Calculated properties

K2P2S6 (space group Immm)
functional: r2SCAN + SOC
intrinsic σ/τ along the a axis at 900 K: 0.00015 ×10¹⁸ per Ω m s
undoped electrical conductivity over relaxation time along the b axis at 900 K: 2.1e-05 ×10¹⁸ per Ω m s
σc/τ (undoped, 900 K): 0.00011 ×10¹⁸ per Ω m s

NaLa7Ta7IO32 (space group P1), (0 0 1)-oriented surface
functional: r²SCAN
E_surf: 1.07 J/m²

LiBa4Pb12 (space group Im-3m)
functional: r²SCAN
average volume per atom: 32.8 Å³/atom

Ni2PtF8 (space group C2/m)
functional: r2SCAN+U
abs(m_spin) on Ni (SOC): 1.73 μB

In2MoO6 (space group P42/mnm)
functional: r2SCAN + SOC
remark: The undoped crystal's own electrons and holes change the coefficient by 10 μV/K or more up to 10¹⁸ per cm³ at 900 K, and the second set's often at heavier doping and lower temperature too. Those values hang on the gap, and on giving electrons and holes the same relaxation time. r2SCAN usually makes a gap too narrow. HSE06 gives these bands a gap of 2.32 eV
σ/τ at zero doping and T = 900 K: 0.0017 ×10¹⁸ per Ω m s

Li3Zn2Be8B3O16 (space group P-4)
functional: r²SCAN
modulus of elasticity: 297 GPa

LaTi5Al4 (space group P4/mmm)
functional: GGA-PBEsol
wavenumber of the lowest-lying optical phonon at the Brillouin zone centre (negative if imaginary): 70.09 cm⁻¹

Lu2(CN2)3 (space group R-3c), electrons in the conduction band
functional: HSE06 + SOC
thermoelectric power (TEP) at 300 K with doping of 1e+18 per cubic centimetre: -707 uV/K
thermoelectric power (TEP) at 300 K with doping of 1e+19 per cubic centimetre: -509 uV/K
thermoelectric power (TEP) at 300 K with doping of 1e+20 per cubic centimetre: -312 uV/K
thermoelectric power (TEP) at 300 K with doping of 1e+21 per cubic centimetre: -129 uV/K

La4Mg3 (space group I4/mmm)
functional: r²SCAN
volume-normalised absorption cross-section of a small spherical particle in water over 400–700 nm: 18 μm²/μm³
volume-normalised absorption cross-section of a small spherical particle in water over 700–1350 nm: 3.8 μm²/μm³

HgZnTe2 (space group Pmn21)
functional: HSE06 + SOC
intrinsic Seebeck coefficient at 600 K with DOS scattering: -585 uV/K
intrinsic Seebeck coefficient at 900 K with DOS scattering: -386 uV/K

C10H12ClN3O3S (space group Cc)
functional: r2SCAN+rVV10
Bader volume averaged over C sites: 10.7 Å3
Bader volume averaged over H sites: 5.0 Å3
Bader volume averaged over O sites: 16.8 Å3
Bader volume averaged over N sites: 13.6 Å3
Bader volume averaged over S sites: 5.8 Å3
Bader volume averaged over Cl sites: 34.6 Å3

Ca2AgAuP2 (space group P-6m2)
functional: r²SCAN
L*: 74
a* (CIELAB colour): -5
b*: 1
C* (CIELAB color): 5

TiFeAl (space group Cmcm)
functional: r²SCAN
free-carrier plasma frequency: 3.76 eV
Fermi velocity vF (rms): 3.52 ×10⁵ m/s
electrical resistivity times electron MFP: 13.4 ×10⁻¹⁶ Ω m²
smallest intraband plasma frequency: 3.40 eV
max. plasma freq.: 4.13 eV
electrical resistivity times electron mean free path (ρ·λ) for transport along the best axis: 10.8 ×10⁻¹⁶ Ω m²

TlSn2Br6 (space group C2/m)
functional: r2SCAN+rVV10
orbital-resolved DOS at EF for Tl 6s (eV⁻¹ per Tl atom): 0.004
orbital-resolved DOS at EF for Tl 6p (eV⁻¹ per Tl atom): 0.008
orbital-resolved DOS at EF for Sn 5s (eV⁻¹ per Sn atom): 0.19
orbital-resolved DOS at EF for Sn 5p (eV⁻¹ per Sn atom): 0.080
orbital-resolved DOS at EF for Br 4p (eV⁻¹ per Br atom): 0.10

Bi2SbSe3 (space group P-3m1)
functional: r2SCAN+rVV10
average Bader charge of Bi: 1.09 e
average Bader charge of Sb: 0.07 e
average Bader charge of Se: -0.75 e

CoPdPt6Si4 (space group Pm)
functional: PET-OMat-S (machine-learned potential)
formation energy from the elements: -0.59 eV per atom

double perovskite Ba2TmRuO6
functional: r²SCAN
B0: 155 GPa

Cs2NiPu3O12 (space group P-1)
functional: r2SCAN+U
modulus of the nickel nuclear quadrupole coupling e²Qq/h: 2.96 MHz
highest ν_NQR(Ni): 1.57 MHz

HgO (space group P3_221), +4.5% (11-20) biaxial strain, out-of-plane dimension fixed
functional: HSE06+D3(BJ)
remark: without LO-TO splitting
ω_max(Γ): 654 cm⁻¹

Al2VO4 (space group P-4m2)
functional: r2SCAN+U
ρ: 4.18 g/cc
formation energy ΔEcp relative to the most competing phases: 47 meV atom⁻¹

Cd2HgZnTe4 (space group P-42m), In substituting for Zn, 1 in 4
functional: SevenNet-0 (machine-learned potential)
ΔE_sub: 0.12 eV

Cu3Mn(PO4)4 (space group Pm)
functional: r2SCAN+U
average volume per atom: 12.6 Å³/atom

SrTiO3 (space group Imma), native O interstitial
functional: r2SCAN with HSE06 band edges
remark: further charges may be stable; By its imaginary polar vibration the perfect crystal would distort at 0 K, and these numbers are for the undistorted form
zero-phonon line for hole capture in charge state -2: 1.81 eV
relaxation energy for hole capture in charge state -2: 1.15 eV
mean phonon energy of the q → q + 1 hole-capture transition with q = -2: 44 meV
lower bound on the Huang–Rhys factor S for hole capture in charge state -2: 25.8
ΔEb (classical, nonradiative hole capture, q = -2): 0.10 eV
free-to-bound emission peak (radiative hole capture, initial q = -2): 0.66 eV

MgCdSSe (space group Pmm2), under an applied pressure of 1.5 GPa
functional: vdW-DF-cx
average volume per atom: 25.3 Å³/atom